Calculated properties

zinc-blende Sn₀.₅Ge₀.₅, under biaxial strain of +4.5% in the (001) plane by GGA-PBEsol => electronic DOS in a window of about ±0.2 eV centered on the Fermi energy 0.095 states/eV per atom, direction-averaged Drude plasma frequency 1.761 eV, ħω_p,ab 1.816 eV, bare c-axis plasma frequency ω_p,c 1.647 eV, direction-averaged resistivity scaling figure of merit (ρ_0λ) 113.8 10⁻¹⁶ Ω m², in-plane ρ_0 × λ (⊥ c) 109.0 10⁻¹⁶ Ω m²
YZn₂Ga₂ intermetallic [I4/mmm], (100)-oriented surface, slab thickness = 12.1 Å by DFT-LDA => electronic DOS in a window of about ±0.2 eV centered on the Fermi energy 0.383 states/eV per atom
Ti₂W₃Ni intermetallic [C2], 6 GPa by HSE06 hybrid DFT => electronic DOS in a window of about ±0.2 eV centered on the Fermi energy 0.517 states/eV per atom
Mg3PtAu2 [P4/mmm] by r2SCAN+SOC => electronic DOS in a window of about ±0.2 eV centered on the Fermi energy 0.289 states/eV per atom
WCo8 [I4/mmm] by GAM => electronic DOS in a window of about ±0.2 eV centered on the Fermi energy 1.166 states/eV per atom, spin polarization near E_F -65.89 %, maximum spin magnetic moment on a single atom 1.512 μ_B
ordered Sr₀.₅Ca₁.₅Zn [P4mm] by PBEsol+SOC => electronic DOS in a window of about ±0.2 eV centered on the Fermi energy 0.810 states/eV per atom
AgCu4 [C2/m], (001) surface, 12.4 Å film by GGA-PBEsol (remark: doubtful) => electronic DOS in a window of about ±0.2 eV centered on the Fermi energy 0.339 states/eV per atom
Ti2SnN [P63/mmc] by AM05 => electronic DOS in a window of about ±0.2 eV centered on the Fermi energy 0.750 states/eV per atom
SnSb3 [Pmm2] by MS-PBEl (remark: doubtful: it relaxed to a cell whose proportions differ from the given one's by over 8%) => electronic DOS in a window of about ±0.2 eV centered on the Fermi energy 0.496 states/eV per atom, Fermi velocity averaged over the Fermi surface 7.212 10⁵ m/s, ΔE (vs. R3̄m phase) 8.54 meV/atom
Mn₂Au₃Al intermetallic [P4mm] by GGA-PBEsol => electronic DOS in a window of about ±0.2 eV centered on the Fermi energy 0.577 states/eV per atom, spin polarization near E_F -47.10 %, maximum spin magnetic moment on a single atom 3.778 μ_B
Ru₂Co intermetallic [P3̄m1] by HSE06 hybrid DFT => electronic DOS in a window of about ±0.2 eV centered on the Fermi energy 0.532 states/eV per atom, spin polarization near E_F -0.03 %, maximum spin magnetic moment on a single atom 2.123 μ_B
LaYAsSb [R3m] by r2SCAN+SOC => electronic DOS in a window of about ±0.2 eV centered on the Fermi energy 0.101 states/eV per atom
Fe2MnPd [Fm-3m] by vdW-DF-cx => electronic DOS in a window of about ±0.2 eV centered on the Fermi energy 1.499 states/eV per atom, Fermi velocity averaged over the Fermi surface 1.716 10⁵ m/s, spin polarization near E_F -4.96 %, maximum spin magnetic moment on a single atom 2.650 μ_B
SrPtCuZn [R3m] by GGA-PBEsol => electronic DOS in a window of about ±0.2 eV centered on the Fermi energy 0.361 states/eV per atom, Fermi velocity averaged over the Fermi surface 6.156 10⁵ m/s, G_VRH 28.13 GPa, VRH-averaged elastic modulus E 73.69 GPa, stiffness matrix element C11 145.6 GPa, stiffness matrix element C12 67.01 GPa
HfCoGe [P4/nmm] by AM05 => electronic DOS in a window of about ±0.2 eV centered on the Fermi energy 0.827 states/eV per atom
zirconium niobium vanadium nitride (Zr₂Nb₂VN₅) [P3m1] by WC => electronic DOS in a window of about ±0.2 eV centered on the Fermi energy 0.370 states/eV per atom
NbRuNiAl intermetallic [I4̄m2], (100)-oriented surface, slab thickness = 6.0 Å by HSE06 hybrid DFT => electronic DOS in a window of about ±0.2 eV centered on the Fermi energy 0.470 states/eV per atom
InSH [P-6m2], on the lattice of LaSH by HSE06 hybrid DFT => electronic DOS in a window of about ±0.2 eV centered on the Fermi energy 0.312 states/eV per atom, Fermi velocity averaged over the Fermi surface 5.918 10⁵ m/s
CsCl-type ZnMn, lattice parameters set to TaMn values by HSE06 hybrid DFT => electronic DOS in a window of about ±0.2 eV centered on the Fermi energy 0.301 states/eV per atom, spin polarization near E_F -29.78 %, maximum spin magnetic moment on a single atom 4.156 μ_B; vs measured: unstrained Mn0.50Zn0.50 (alloy, β1, CsCl type, Pm-3m): ordered moment 3.4 μB (for Mn, canted, total Mn moment, neutron diffraction)
ordered Mg₀.₅Zn₀.₅Au [P4/mmm] by HISS+SOC => electronic DOS in a window of about ±0.2 eV centered on the Fermi energy 0.199 states/eV per atom
ZrAuCuSn intermetallic [Pmmm] by GGA-PBEsol => electronic DOS in a window of about ±0.2 eV centered on the Fermi energy 0.465 states/eV per atom, Fermi velocity averaged over the Fermi surface 5.155 10⁵ m/s, G_VRH 54.35 GPa, VRH-averaged elastic modulus E 143.3 GPa, direction-averaged Drude plasma frequency 4.616 eV, direction-averaged resistivity scaling figure of merit (ρ_0λ) 13.99 10⁻¹⁶ Ω m²
copper silicide (Cu₇Si) [Fm3̄m] by vdW-DF-cx => electronic DOS in a window of about ±0.2 eV centered on the Fermi energy 0.266 states/eV per atom
hafnium ruthenium titanium nitride (HfRuTi₂N₂) [Pm] by r2SCAN meta-GGA => electronic DOS in a window of about ±0.2 eV centered on the Fermi energy 0.487 states/eV per atom, direction-averaged Drude plasma frequency 3.251 eV, direction-averaged resistivity scaling figure of merit (ρ_0λ) 15.74 10⁻¹⁶ Ω m²
lanthanum nickel antimonide (La₂NiSb) [Pnma], (010)-oriented surface, slab thickness = 6.7 Å by r2SCAN meta-GGA => electronic DOS in a window of about ±0.2 eV centered on the Fermi energy 0.809 states/eV per atom